1. CoAl(110)/MgSiN<sub>2</sub>(100) interface: r2SCAN+rVV10 interlayer distance at the interface 1.73 angstrom
2. Sr(001) on SnO(001) (litharge structure): r2SCAN+rVV10 interlayer distance at the interface 2.98 angstrom